First-principles data

cubic Pt3Al was studied in vdW-DF2, where its lowest ω_opt(Γ) (< 0 if imaginary) equals 70.74 cm-1.

TiSiC2 in P-4m2 was studied in PET-MAD-S 1.6 (machine-learned potential), where its lowest ω_opt(Γ) (< 0 if imaginary) equals 294.5 cm-1.

Within PET-OMAD-S (machine-learned potential), Cd2Zn4S5Se in R3m is found to have a lowest ω_opt(Γ) (< 0 if imaginary) of 29.38 cm-1.

Zn5SSe3Te in #160 was studied in Stillinger-Weber (force field), where its lowest ω_opt(Γ) (< 0 if imaginary) equals 42.92 cm-1.

In7P4As2Sb in #160 was studied in r²SCAN, where its lowest ω_opt(Γ) (< 0 if imaginary) equals 25.46 cm-1, its isotropic average of the lattice thermal conductivity tensor at 300 K equals 13.95 W m⁻¹ K⁻¹, its lattice thermal conductivity κ_⊥ (normal to c) at 300 K equals 15.28 W m⁻¹ K⁻¹, its c-axis lattice thermal conductivity at 300 K equals 11.30 W m⁻¹ K⁻¹ and its Tr(κ_L)/3 at 300 K with zero isotopic mass variance equals 14.00 W m⁻¹ K⁻¹.

Within r²SCAN, KAgF2 in #166 is found to have a lowest ω_opt(Γ) (< 0 if imaginary) of 85.71 cm-1.

LaAgOSe in #129 was studied in PBEsol+D3, where its lowest ω_opt(Γ) (< 0 if imaginary) equals 62.06 cm-1.

Mg2MoO5 in #63 was studied in r²SCAN+D3(BJ)-ATM, where its lowest ω_opt(Γ) (< 0 if imaginary) equals -148.8 cm-1, its direction-averaged optical dielectric constant equals 4.354 and its orientationally averaged refractive index in the long-wavelength limit equals 2.087.

Within rVV10, MoSSe in #156 is found to have a lowest ω_opt(Γ) (< 0 if imaginary) of 17.42 cm-1.

Within PBEsol, K2SrSnS4 in #121 (-3% isotropic strain within the (001) plane) is found to have a lowest ω_opt(Γ) (< 0 if imaginary) of 74.24 cm-1, a direction-averaged optical dielectric constant of 5.029, an orientationally averaged refractive index in the long-wavelength limit of 2.243 and a birefringence Δn (n_e − n_o) of 0.076.

Within rVV10, LaSbS2F2 in Pmn21 is found to have a lowest ω_opt(Γ) (< 0 if imaginary) of -39.34 cm-1.

Within PBEsol, HfW2SiC4 in P3m1 is found to have a lowest ω_opt(Γ) (< 0 if imaginary) of 68.03 cm-1.

Si4GeSn3 in #25 (+1.6% isotropic strain within the (010) plane) was studied in GFN1-xTB (tight binding), where its lowest ω_opt(Γ) (< 0 if imaginary) equals 44.70 cm-1.

FePdPt2 in #123 (ε_[110] = +1.5%, uniaxial) was studied in r²SCAN, where its lowest ω_opt(Γ) (< 0 if imaginary) equals 105.2 cm-1.

Be2SnZn2Te5 in #44 was studied in PBEsol, where its lowest ω_opt(Γ) (< 0 if imaginary) equals 16.45 cm-1.

Within r²SCAN, MgTiCuZn in F-43m is found to have a lowest ω_opt(Γ) (< 0 if imaginary) of 127.2 cm-1.

Within Stillinger-Weber (force field), Cd3ZnTe4 in #156 is found to have a lowest ω_opt(Γ) (< 0 if imaginary) of 34.41 cm-1.

Within vdW-DF2, ZrRuBr6 in P31m is found to have a lowest ω_opt(Γ) (< 0 if imaginary) of 56.64 cm-1.

Within MACE-MPA-0 (machine-learned potential), Pb4GeSn3 in #38 is found to have a lowest ω_opt(Γ) (< 0 if imaginary) of 14.23 cm-1.

B3As2Sb in #44 (+2.4% isotropic strain within the (010) plane) was studied in r²SCAN, where its lowest ω_opt(Γ) (< 0 if imaginary) equals 145.4 cm-1, its isotropic average of the lattice thermal conductivity tensor at 300 K equals 225.8 W m⁻¹ K⁻¹ and its Tr(κ_L)/3 at 300 K with zero isotopic mass variance equals 280.2 W m⁻¹ K⁻¹.

Rh2Zr3Cd in Fmmm was studied in PBEsol, where its lowest ω_opt(Γ) (< 0 if imaginary) equals -81.52 cm-1.

Within MACE-MPA-0 (machine-learned potential), MgHg4Se2Te3 in #160 is found to have a lowest ω_opt(Γ) (< 0 if imaginary) of 18.01 cm-1.

Within rVV10, AsSb3Se3Te3 in #6 is found to have a lowest ω_opt(Γ) (< 0 if imaginary) of 37.15 cm-1.

InAl3P2Sb2 in R3m was studied in PBEsol, where its lowest ω_opt(Γ) (< 0 if imaginary) equals 40.12 cm-1.